Calculated properties

HSE06 with spin-orbit coupling gives SrBiSe2F (P4/nmm) a signed inversion gap at the HSE06 level (positive if normal, negative if inverted) of 3.45 eV, a SOC-included electronic gap at the HSE06 level of 0.50 eV and a HSE06 topologically non-trivial gap of 0.00 eV.